Calculated properties

r²SCAN run on Pt5Cu3 (space group Cmmm) finished: conventional cell volume (16 atoms) = 223.8 Å³
GGA-PBEsol run on SmSF (space group P4/nmm) finished: conventional cell volume = 101.4 Å³, number of formula units Z = 2
r²SCAN+rVV10 run on GaBAs2 (space group I-42d) finished: conventional cell volume (Z = 4) = 281.1 Å³
PBEsol+D3(BJ) run on Sr2SeI2 (space group R-3m) finished: conventional cell volume (hexagonal axes, 15 atoms) = 530.1 Å³
GGA-PBEsol run on zinc-blende AlP (space group F-43m) finished: conventional cell volume = 164.3 Å³, number of atoms in the cell = 8, volume per atom = 20.53 Å³
LDA run on InSn (space group Pm-3m) finished: conventional cell volume (Z = 1) = 50.14 Å³
GGA-PBEsol run on Nb2Ag (space group Cmmm) finished: conventional cell volume = 206.5 Å³, number of formula units Z = 4
HSE run on V4ZnC2As (space group P-6m2) finished: conventional cell volume (8 atoms) = 93.26 Å³
MACE-MPA-0 (machine-learned potential) run on Os4GeSi3 (space group R3) finished: conventional cell volume (hexagonal axes) = 335.6 Å³, number of formula units Z = 3, volume per atom = 13.98 Å³
HSE run on Sc5P4S (space group I4/mmm) finished: conventional cell volume = 368.3 Å³, number of formula units Z = 2, volume per atom = 18.42 Å³
HSE run on Li3SbSe4 (space group P-42m) finished: conventional cell volume (8 atoms) = 215.4 Å³, volume per atom = 26.93 Å³
GGA-PBEsol run on TiTaMoAl9 (space group Fmm2) finished: conventional cell volume = 735.2 Å³, number of atoms in the cell = 48
PET-OMat-S (machine-learned potential) run on WZrC2 (space group R-3m) finished: conventional cell volume (hexagonal axes, Z = 3) = 138.6 Å³
GGA-PBE run on In3P2As (space group P3m1) finished: conventional cell volume = 163.7 Å³, number of formula units Z = 1
r²SCAN run on La9Co2NiBi3 (space group P-3m1) finished: conventional cell volume = 459.4 Å³, number of formula units Z = 1, volume per atom = 30.63 Å³
PBE+D3(BJ) run on ordered Al0.25In0.25Ga0.5Sb (space group Cm) finished: conventional cell volume (32 atoms) = 982.7 Å³
r²SCAN run on YAgO2 (space group P63/mmc) finished: conventional cell volume = 131.9 Å³, number of formula units Z = 2, volume per atom = 16.48 Å³
r²SCAN run on BaSn2BrF5 (space group P4mm) finished: conventional cell volume (Z = 1) = 166.0 Å³
GGA-PBE run on CrB-type NbB (space group Cmcm) finished: conventional cell volume (Z = 4) = 91.65 Å³, volume per atom = 11.46 Å³
r²SCAN+rVV10 run on PdPt2S6 (space group P-3m1) finished: conventional cell volume = 173.8 Å³, number of formula units Z = 1
LAK run on copper iron selenide (space group P-42m) finished: conventional cell volume (Z = 2) = 183.8 Å³
PET-OMat-S (machine-learned potential) run on Pd5Sn7 (space group I4mm) finished: conventional cell volume = 521.4 Å³, number of formula units Z = 2
r²SCAN run on YAu2 (space group Imma) finished: conventional cell volume (12 atoms) = 260.2 Å³
r²SCAN run on MgCd2Zn2S5 (space group I-4m2) finished: conventional cell volume = 448.0 Å³, number of formula units Z = 2